{"compound": "trigonal HgSnS", "space_group": "P3m1, No. 156", "system": "conduction electrons", "method": "HSE06 with spin–orbit coupling", "Seebeck coefficient at 600 K (doping 1e+18 per cm³) [μV/K]": -515, "Seebeck coefficient at 600 K (doping 1e+19 per cm³) [μV/K]": -359, "Seebeck coefficient at 600 K (doping 1e+20 per cm³) [μV/K]": -176, "Seebeck coefficient at 600 K (doping 1e+21 per cm³) [μV/K]": -65}
{"compound": "rhombohedral CdPtF6", "space_group": "R-3, No. 148", "system": "conduction electrons", "method": "r²SCAN with spin–orbit coupling", "Seebeck coefficient at 600 K (doping 1e+18 per cm³) [μV/K]": -788, "Seebeck coefficient at 600 K (doping 1e+19 per cm³) [μV/K]": -590, "Seebeck coefficient at 600 K (doping 1e+20 per cm³) [μV/K]": -392, "Seebeck coefficient at 600 K (doping 1e+21 per cm³) [μV/K]": -197}
{"compound": "triclinic ZnIn2TeS3", "space_group": "P1, No. 1", "system": "hole carriers", "method": "r²SCAN with spin–orbit coupling", "Seebeck coefficient at 600 K (doping 1e+18 per cm³) [μV/K]": 605, "Seebeck coefficient at 600 K (doping 1e+19 per cm³) [μV/K]": 409, "Seebeck coefficient at 600 K (doping 1e+20 per cm³) [μV/K]": 229, "Seebeck coefficient at 600 K (doping 1e+21 per cm³) [μV/K]": 99}
{"compound": "lanarkite-type Pb2O(SeO4)", "system": "hole carriers", "method": "HSE06 with spin–orbit coupling", "Seebeck coefficient at 600 K (doping 1e+18 per cm³) [μV/K]": 699, "Seebeck coefficient at 600 K (doping 1e+19 per cm³) [μV/K]": 501, "Seebeck coefficient at 600 K (doping 1e+20 per cm³) [μV/K]": 304, "Seebeck coefficient at 600 K (doping 1e+21 per cm³) [μV/K]": 125}
{"compound": "trigonal BaAgAlF6", "space_group": "P312, No. 149", "system": "hole carriers", "method": "r²SCAN with spin–orbit coupling", "remark": "The holes are so heavy that they may hop rather than move in bands, which the calculation assumes", "Seebeck coefficient at 600 K (doping 1e+18 per cm³) [μV/K]": 858, "Seebeck coefficient at 600 K (doping 1e+19 per cm³) [μV/K]": 659, "Seebeck coefficient at 600 K (doping 1e+20 per cm³) [μV/K]": 460, "Seebeck coefficient at 600 K (doping 1e+21 per cm³) [μV/K]": 261}
{"compound": "Mg2Nb2O7", "space_group": "C2/m", "system": "electrons", "method": "HSE06 with spin–orbit coupling", "Seebeck coefficient at 600 K (doping 1e+18 per cm³) [μV/K]": -693, "Seebeck coefficient at 600 K (doping 1e+19 per cm³) [μV/K]": -495, "Seebeck coefficient at 600 K (doping 1e+20 per cm³) [μV/K]": -300, "Seebeck coefficient at 600 K (doping 1e+21 per cm³) [μV/K]": -124}
{"compound": "monoclinic IrBiAs", "space_group": "P2_1/c, No. 14", "system": "conduction electrons", "method": "r²SCAN with spin–orbit coupling", "remark": "The undoped crystal's own electrons and holes change the coefficient by 10 μV/K or more up to 10¹⁹ per cm³ at 300 K, up to 10¹⁹ at 600 K and up to 10²⁰ at 900 K, and the second set's often at heavier doping and lower temperature too. Those values, of which some even have their sign reversed, hang on the gap, and on giving electrons and holes the same relaxation time. r2SCAN usually makes a gap too narrow. HSE06 gives these bands a gap of 0.35 eV", "Seebeck coefficient at 600 K (doping 1e+18 per cm³) [μV/K]": 21, "Seebeck coefficient at 600 K (doping 1e+19 per cm³) [μV/K]": -68, "Seebeck coefficient at 600 K (doping 1e+20 per cm³) [μV/K]": -159, "Seebeck coefficient at 600 K (doping 1e+21 per cm³) [μV/K]": -63}
{"compound": "stannite-type copper zinc germanium sulfide", "system": "conduction electrons", "method": "r²SCAN with spin–orbit coupling", "remark": "The undoped crystal's own electrons and holes change the coefficient by 10 μV/K or more up to 10¹⁸ per cm³ at 900 K, and the second set's often at heavier doping and lower temperature too. Those values hang on the gap, and on giving electrons and holes the same relaxation time. r2SCAN usually makes a gap too narrow. HSE06 gives these bands a gap of 1.64 eV", "Seebeck coefficient at 600 K (doping 1e+18 per cm³) [μV/K]": -418, "Seebeck coefficient at 600 K (doping 1e+19 per cm³) [μV/K]": -242, "Seebeck coefficient at 600 K (doping 1e+20 per cm³) [μV/K]": -137, "Seebeck coefficient at 600 K (doping 1e+21 per cm³) [μV/K]": -57}